Compound	Symmetry	Case	Functional	Remark	Result	expt.
monoclinic niobium ditelluride	-	neutral V_{Te} defect, site 4i at 0.3 0 0.38, Te-rich	r2SCAN+rVV10	-	unrelaxed formation energy 2.61 eV; change of net moment 0.0 μB	-
MoW4O12	I4/mmm, No. 139	-	HSE06	-	calculated band gap 0.00 eV	-
(110) PtLaAs surface	I41md, No. 109	5.9 Å film	PBEsol	-	surface energy 1.02 J/m2	-
aluminum oxide (Al2O3)	Pm, No. 6	Cl_{O} defect (site 8 of 9), 1 in 18	r2SCAN	doubtful	substitution energy 5.35 eV	-
GaRh2Th	P63/mmc, No. 194	-	r2SCAN	-	plasma frequency 4.07 eV; rms Fermi velocity 4.77 ×10⁵ m/s; resistivity times mean free path 15.0 ×10⁻¹⁶ Ω m²; lowest plasma frequency 3.56 eV; highest plasma frequency 4.30 eV; resistivity times mean free path along best axis 13.6 ×10⁻¹⁶ Ω m²	-
Lu211 (BaLu2CuO5)	Pnma, No. 62	-	r2SCAN shifted to the HSE06 gap	-	onset of direct absorption at 1 per μm 3.75 eV; calculated onset above band gap 0.04 eV; onset of direct absorption at 10 per μm 3.79 eV; direct absorption at 589 nm 0.00 per μm; efficiency of an ideal solar cell 0.5 μm thick by direct absorption 0.4 %	-
Ti2NiO5	Cmcm, No. 63	-	r2SCAN+U	-	field gradient Vzz (Ni) 3.13 ×10²¹ V/m²; field gradient's asymmetry (Ni) 0.87; quadrupole coupling size (Ni) 12.3 MHz; highest NQR line (Ni) 6.87 MHz; field gradient Vzz (Ti) 1.61 ×10²¹ V/m²; field gradient's asymmetry (Ti) 0.36	-
(100) Zn4ZrSc5 surface	P4/mmm, No. 123	outermost layer 5 Sc, subsurface ZrZn4	r2SCAN	-	work function 3.13 eV	-
C2H8Li2N10O3	P-1, No. 2	positive charge carriers (holes)	r2SCAN + spin-orbit coupling	The holes are so heavy that they may hop rather than move in bands, which the calculation assumes	Seebeck coefficient at 900 K (doping 1e+18 per cm³) 779 μV/K; Seebeck coefficient at 900 K (doping 1e+19 per cm³) 581 μV/K; Seebeck coefficient at 900 K (doping 1e+20 per cm³) 382 μV/K; Seebeck coefficient at 900 K (doping 1e+21 per cm³) 181 μV/K	-
Na2ZnPO5H	P21/c, No. 14	-	r2SCAN	-	electron effective mass 0.52 m_e	-
ordered CaHg0.75Cd0.25	R-3m, No. 166	-	r2SCAN	-	states at Fermi level with spin-orbit coupling 0.54 per eV per atom	-
copper(II) molybdate-III	-	-	r2SCAN	-	log moment slope with log volume 0.13; hydrostatic bulk modulus 76.4 GPa	bulk modulus = 62 GPa (α, third-order Birch-Murnaghan fit, B' = 5.1, high-pressure powder XRD)
FePS	P21/c, No. 14	H_{i} defect, in the growth that favours it most	r2SCAN with HSE06 band edges	-	formation energy with Fermi level in mid gap 1.35 eV	-
GaBiSeO6	P312, No. 149	-	PBEsol	-	hole mass (harmonic mean over directions) 0.578 m_e; shear modulus (Hill average) 67.78 GPa; Young's modulus (Hill average) 176.9 GPa; elastic constant C11 277.8 GPa; elastic constant C12 132.3 GPa; elastic constant C13 95.04 GPa	-
La2N2S	C2/c, No. 15	-	r2SCAN	-	nearest neighbours (N–N) 1.38 Å; nearest neighbours (La–N) 2.28 Å; nearest neighbours (La–S) 2.99 Å	-
Ac2HgO2	I4/mmm	-	r2SCAN+rVV10	-	colour CIELAB (L*) 44; colour CIELAB (a*) 17; colour CIELAB (b*) -10; colour CIELAB (C*) 20	-
WVTa6	I4/mmm, No. 139	-	r2SCAN	-	shear modulus 77.1 GPa; Young's modulus 205 GPa; Poisson ratio 0.33; density 15.8 g/cm³; hydrostatic bulk modulus 203 GPa; universal anisotropy index 0.05	-
VCu2Rb2Te4	C222, No. 21	-	r2SCAN+rVV10	-	magnetisation 0.043 T; spin polarisation at Fermi level 100 %	-
(110) Al8Fe4Hf surface	I4/mmm, No. 139	outermost layer half a layer of Fe, subsurface 2 Al	r2SCAN	-	work function 4.24 eV	-
Fe2YGdO6	Pmc21, No. 26	-	r2SCAN+U	-	volume 11.4 Å³/atom	-
RuCoAgF6	P-31c, No. 163	-	r2SCAN+U	-	Neel temperature 7.1 K; mean field temperature 17 K; Curie Weiss temperature 9.9 K; magnon bandwidth 12 meV; fastest magnon speed 0.14 km/s; slowest magnon speed 0.04 km/s	-
SrLa2Ir	R-3m	-	r2SCAN	-	wavelength (dip in reflectance) 430 nm; reflectance (dip in reflectance) 29 %	-
CaMg2Sb2(0001) (P-3m1) on a GaAs(110) (F-43m) substrate, fit 3	-	-	r2SCAN+rVV10	-	work of separation 0.709 J/m²; shortest distance across 2.55 Å; interface dipole -1.20 eV	-
NbNi3	Pmmn	+0.75% shear strain between [010] and [100]	LDA	-	density of states within about 0.2 eV of the Fermi level 0.651 states/eV per atom	-